Simulation summary

Within r2SCAN+rVV10, RaLa2ZnS5 (space group I4/mcm, no. 140) is found to have a field gradient Vzz (Zn) of -2.90 ×10²¹ V/m², a field gradient's asymmetry (Zn) of 0.00, a quadrupole coupling size (Zn) of 8.56 MHz and a highest NQR line (Zn) of 2.57 MHz. ordered TiSb0.25As0.5P0.25 (space group P-3m1, no. 164) was studied in DFT (r2SCAN), where its field gradient Vzz (Sb) equals -6.34 ×10²¹ V/m², its field gradient's asymmetry (Sb) equals 0.00, its quadrupole coupling size (Sb) equals 83.3 MHz, its highest NQR line (Sb) equals 25.0 MHz, its field gradient Vzz (As) equals -1.25 ×10²¹ V/m² and its field gradient's asymmetry (As) equals 0.00. Within r2SCAN+rVV10, K2AgGeBr5 (space group Cmc2_1, no. 36) is found to have a field gradient Vzz (Ag) of 12.2 ×10²¹ V/m², a field gradient's asymmetry (Ag) of 0.37, a field gradient Vzz (Ge) of -4.75 ×10²¹ V/m², a field gradient's asymmetry (Ge) of 0.25, a quadrupole coupling size (Ge) of 22.5 MHz and a highest NQR line (Ge) of 3.73 MHz. Sr2MnMoO6 (space group I4/m, no. 87) was studied in r2SCAN+U, where its field gradient Vzz (Sr) equals -6.14 ×10²¹ V/m², its field gradient's asymmetry (Sr) equals 0.00, its quadrupole coupling size (Sr) equals 45.3 MHz, its highest NQR line (Sr) equals 7.54 MHz, its field gradient Vzz (Mn) equals 0.32 ×10²¹ V/m² and its field gradient's asymmetry (Mn) equals 0.12. BaCoGa6 (space group P4/mmm) was studied in DFT (r2SCAN), where its field gradient Vzz (Ba) equals 2.20 ×10²¹ V/m², its field gradient's asymmetry (Ba) equals 0.00, its quadrupole coupling size (Ba) equals 12.5 MHz, its highest NQR line (Ba) equals 6.27 MHz, its field gradient Vzz (Co) equals 8.67 ×10²¹ V/m² and its field gradient's asymmetry (Co) equals 0.00. Within DFT (r2SCAN), ScPt5Al2 (space group I4/mmm, no. 139) is found to have a field gradient Vzz (Sc) of 0.16 ×10²¹ V/m², a field gradient's asymmetry (Sc) of 0.00, a quadrupole coupling size (Sc) of 0.839 MHz, a highest NQR line (Sc) of 0.180 MHz, a field gradient Vzz (Al) of -0.64 ×10²¹ V/m² and a field gradient's asymmetry (Al) of 0.00. Within DFT (r2SCAN), LaPtCuGa5 (space group Imm2) is found to have a field gradient Vzz (La) of 9.23 ×10²¹ V/m², a field gradient's asymmetry (La) of 0.29, a quadrupole coupling size (La) of 46.0 MHz, a highest NQR line (La) of 9.76 MHz, a field gradient Vzz (Cu) of 1.93 ×10²¹ V/m² and a field gradient's asymmetry (Cu) of 0.09. Within DFT (r2SCAN), Ag8In2Sn (space group C2/m, no. 12) is found to have a field gradient Vzz (In) of -1.65 ×10²¹ V/m², a field gradient's asymmetry (In) of 0.17, a quadrupole coupling size (In) of 30.8 MHz and a highest NQR line (In) of 5.12 MHz. Within DFT (r2SCAN), Ag8InSn2 (space group C2/m, no. 12) is found to have a field gradient Vzz (In) of 16.9 ×10²¹ V/m², a field gradient's asymmetry (In) of 0.87, a quadrupole coupling size (In) of 315 MHz, a highest NQR line (In) of 49.2 MHz, a field gradient Vzz (Sn) of 19.3 ×10²¹ V/m² and a field gradient's asymmetry (Sn) of 0.16. 4H-PbI2 (space group P63mc) was studied in r2SCAN+rVV10, where its field gradient Vzz (Pb) equals 1.54 ×10²¹ V/m² and its field gradient's asymmetry (Pb) equals 0.00. Within DFT (r2SCAN), YSc2SiC (space group P4/mmm) is found to have a field gradient Vzz (Si) of 1.90 ×10²¹ V/m², a field gradient's asymmetry (Si) of 0.00, a field gradient Vzz (C) of 0.19 ×10²¹ V/m² and a field gradient's asymmetry (C) of 0.00. KCuNpS3 (space group Cmcm) was studied in DFT (r2SCAN), where its field gradient Vzz (K) equals -0.54 ×10²¹ V/m², its field gradient's asymmetry (K) equals 0.03, its quadrupole coupling size (K) equals 0.790 MHz, its highest NQR line (K) equals 0.395 MHz, its field gradient Vzz (Cu) equals 0.74 ×10²¹ V/m² and its field gradient's asymmetry (Cu) equals 0.28. Co4InGe6 (space group I-42m, no. 121) was studied in DFT (r2SCAN), where its field gradient Vzz (Co) equals -1.96 ×10²¹ V/m², its field gradient's asymmetry (Co) equals 0.48, its quadrupole coupling size (Co) equals 19.9 MHz, its highest NQR line (Co) equals 4.17 MHz, its field gradient Vzz (In) equals 12.4 ×10²¹ V/m² and its field gradient's asymmetry (In) equals 0.00. LiHgPdF6 (space group P4_2nm, no. 102) was studied in DFT (r2SCAN), where its field gradient Vzz (Li) equals -0.092 ×10²¹ V/m², its field gradient's asymmetry (Li) equals 0.45, its quadrupole coupling size (Li) equals 0.089 MHz and its highest NQR line (Li) equals 0.046 MHz. Within DFT (r2SCAN), SrAu4Zn2Al (space group R-3m, no. 166) is found to have a field gradient Vzz (Sr) of -0.64 ×10²¹ V/m², a field gradient's asymmetry (Sr) of 0.00, a quadrupole coupling size (Sr) of 4.75 MHz, a highest NQR line (Sr) of 0.791 MHz, a field gradient Vzz (Zn) of 4.07 ×10²¹ V/m² and a field gradient's asymmetry (Zn) of 0.00. W2MnRh9 (space group P4/mmm, no. 123) was studied in DFT (r2SCAN), where its field gradient Vzz (W) equals -0.04 ×10²¹ V/m², its field gradient Vzz (Mn) equals 0.97 ×10²¹ V/m², its field gradient's asymmetry (Mn) equals 0.00, its quadrupole coupling size (Mn) equals 7.71 MHz and its highest NQR line (Mn) equals 2.31 MHz. Within DFT (r2SCAN), YbRhIn4 (space group Pmma, no. 51) is found to have a field gradient Vzz (Rh) of 0.81 ×10²¹ V/m² and a field gradient's asymmetry (Rh) of 0.08. Within DFT (r2SCAN), RhPdZn2 (space group P4/mmm, no. 123) is found to have a field gradient Vzz (Zn) of 0.58 ×10²¹ V/m², a field gradient's asymmetry (Zn) of 0.00, a quadrupole coupling size (Zn) of 1.72 MHz and a highest NQR line (Zn) of 0.517 MHz. Within DFT (r2SCAN), CrNi5As (space group P4/mmm, no. 123) is found to have a field gradient Vzz (Cr) of 0.73 ×10²¹ V/m², a field gradient's asymmetry (Cr) of 0.00, a quadrupole coupling size (Cr) of 2.66 MHz, a highest NQR line (Cr) of 1.33 MHz, a field gradient Vzz (As) of 3.59 ×10²¹ V/m² and a field gradient's asymmetry (As) of 0.00. Within DFT (r2SCAN), CaYPd5P2 (space group P4/mmm, no. 123) is found to have a field gradient Vzz (Ca) of 0.59 ×10²¹ V/m², a field gradient's asymmetry (Ca) of 0.00, a quadrupole coupling size (Ca) of 0.580 MHz, a highest NQR line (Ca) of 0.124 MHz, a field gradient Vzz (Y) of -5.68 ×10²¹ V/m² and a field gradient's asymmetry (Y) of 0.00. Within DFT (r2SCAN), MnPd2Au (space group P4/mmm) is found to have a field gradient Vzz (Mn) of -0.34 ×10²¹ V/m², a field gradient's asymmetry (Mn) of 0.00, a quadrupole coupling size (Mn) of 2.74 MHz, a highest NQR line (Mn) of 0.823 MHz, a field gradient Vzz (Pd) of -4.35 ×10²¹ V/m² and a field gradient's asymmetry (Pd) of 0.11. Hf4NiPd (space group P4/mcc, no. 124) was studied in DFT (r2SCAN), where its field gradient Vzz (Hf) equals 14.3 ×10²¹ V/m², its field gradient's asymmetry (Hf) equals 0.88, its quadrupole coupling size (Hf) equals 1165 MHz, its highest NQR line (Hf) equals 229 MHz, its field gradient Vzz (Ni) equals 3.08 ×10²¹ V/m² and its field gradient's asymmetry (Ni) equals 0.00. YRhC2 (space group Amm2) was studied in DFT (r2SCAN), where its field gradient Vzz (Y) equals -1.04 ×10²¹ V/m², its field gradient's asymmetry (Y) equals 0.15, its field gradient Vzz (Rh) equals 18.9 ×10²¹ V/m², its field gradient's asymmetry (Rh) equals 0.13, its field gradient Vzz (C) equals -3.44 ×10²¹ V/m² and its field gradient's asymmetry (C) equals 0.44. Ca2Ni3AlSi4 (space group P-4m2, no. 115) was studied in DFT (r2SCAN), where its field gradient Vzz (Ca) equals 1.59 ×10²¹ V/m², its field gradient's asymmetry (Ca) equals 0.24, its quadrupole coupling size (Ca) equals 1.57 MHz, its highest NQR line (Ca) equals 0.334 MHz, its field gradient Vzz (Al) equals -0.91 ×10²¹ V/m² and its field gradient's asymmetry (Al) equals 0.00.